DFT results

[r2SCAN meta-GGA] Nb₄Ru₅Zr (space group P4/mmm, #123): magnetisation μ0M = 0.13 T, electron spin polarisation at εF = 41 %
[r2SCAN meta-GGA] CoMoSi (space group Pnma, #62): magnetisation μ0M = 0.28 T, electron spin polarisation at εF = 34 %
[r2SCAN meta-GGA] AlFe₃Ni₆ (space group P2₁/m, #11): magnetisation μ0M = 1.26 T, electron spin polarisation at εF = -48 %
[r2SCAN meta-GGA] Ga₄MnRh₅ (space group P4/mmm, #123): magnetisation μ0M = 0.40 T, electron spin polarisation at εF = 7 %
[r2SCAN meta-GGA] Ac₂MnS₆Sb (space group P2₁/c, #14): magnetisation μ0M = 0.20 T, electron spin polarisation at εF = 21 %
[r2SCAN+rVV10] Cl₈Cs₃Pu₂ (space group P1̄, #2): magnetisation μ0M = 0.28 T
[r2SCAN meta-GGA] Co₅IrZr₆ (space group Cmmm, #65): magnetisation μ0M = 0.34 T, electron spin polarisation at εF = 55 %
[r2SCAN meta-GGA] CrF₂SeSn (space group P4/mmm, #123): magnetisation μ0M = 0.51 T, electron spin polarisation at εF = 94 %
[r2SCAN+U] Ag₆CoF₁₂ (space group P1̄, #2): magnetisation μ0M = 0.043 T, electron spin polarisation at εF = 100 %
[r2SCAN meta-GGA] Co₄Ni (space group I4/m, #87): magnetisation μ0M = 1.76 T, electron spin polarisation at εF = -71 %; vs measured: Ni0.2Co0.8 (alloy, hcp, P63/mmc): saturation magnetisation = 1.635 T
[r2SCAN+U] Cl₈NpPb₂Tl (space group P2/m, #10): magnetisation μ0M = 0.12 T
[r2SCAN meta-GGA] H₆Sr₂Tc (space group Fm3̄m, #225): magnetisation μ0M = 0.10 T
[r2SCAN meta-GGA] Co₈GaY₃ (space group R3m, #160): magnetisation μ0M = 0.71 T, electron spin polarisation at εF = -43 %
[r2SCAN meta-GGA] GeNiRh₂ (space group Fmmm, #69): magnetisation μ0M = 0.29 T, electron spin polarisation at εF = -9 %; vs measured: GeNiRh2 (phase not stated): saturation moment per atom = 0.142 μB (5 K)
[r2SCAN meta-GGA] NiPd₁₂Pt₃ (space group P4/mmm, #123): magnetisation μ0M = 0.33 T, electron spin polarisation at εF = -51 %
[r2SCAN meta-GGA] Pd₂₃Pt₆Sb (space group I4/mmm, #139): magnetisation μ0M = 0.21 T, electron spin polarisation at εF = -29 %
[r2SCAN+U] O₇WY₃ (space group Cmcm, #63): magnetisation μ0M = 0.081 T
[r2SCAN+rVV10] AgBa₈Pt₃ (space group R3̄m, #166): magnetisation μ0M = 0.011 T, electron spin polarisation at εF = 17 %
[r2SCAN meta-GGA] ClEuO₃V (space group P2₁/c, #14): magnetisation μ0M = 0.91 T, electron spin polarisation at εF = 100 %
[r2SCAN meta-GGA] B₂Fe₂Zr (space group I4/mmm, #139): magnetisation μ0M = 0.86 T, electron spin polarisation at εF = 15 %
[r2SCAN+rVV10] AsBa₆Pd₂ (space group C2/m, #12): magnetisation μ0M = 0.016 T, electron spin polarisation at εF = 20 %
[r2SCAN+rVV10] Ag₃Cl₇Ru (space group Cm, #8): magnetisation μ0M = 0.095 T, electron spin polarisation at εF = -99 %
[r2SCAN+U+rVV10] CuNpBr6 (space group C2): magnetisation μ0M = 0.091 T
[r2SCAN+rVV10] Eu₂(C₄O₄)₂(C₂O₄)·4H₂O (space group P2₁/c, #14): magnetisation μ0M = 0.35 T
[r2SCAN meta-GGA] Sr3TiRuO7 (space group I4mm): magnetisation μ0M = 0.15 T, electron spin polarisation at εF = -98 %
[r2SCAN meta-GGA] FeNiRuTa (space group Pmmm, #47): magnetisation μ0M = 0.58 T, electron spin polarisation at εF = -54 %
[r2SCAN meta-GGA] CeCu₂KP₂ (space group P3̄m1, #164): magnetisation μ0M = 0.092 T, electron spin polarisation at εF = 69 %
[r2SCAN meta-GGA] La₂RhSr (space group P6₃/mmc, #194): magnetisation μ0M = 0.040 T
[r2SCAN+rVV10] K4VS4 (space group P42/nmc): magnetisation μ0M = 0.045 T
[r2SCAN meta-GGA] Al₃Co₂Y (space group Imma, #74): magnetisation μ0M = 0.33 T, electron spin polarisation at εF = -27 %
[r2SCAN meta-GGA] Pd₂SnSr₅ (space group I4/mcm, #140): magnetisation μ0M = 0.015 T, electron spin polarisation at εF = 15 %
[r2SCAN+U] MnO₆RhSr₂ (space group I4/m, #87): magnetisation μ0M = 0.43 T, electron spin polarisation at εF = -68 %